DFT results

DFT-r2SCAN gives Mg2Ta2O7 in Fd-3m, No. 227 a unit-cell volume of 1056 Å³ and a number of atoms in the cell of 88. DFT-r2SCAN predicts that Hf2HgB3 in P-3m1, No. 164 has a unit cell volume (12 atoms) of 152.3 Å³.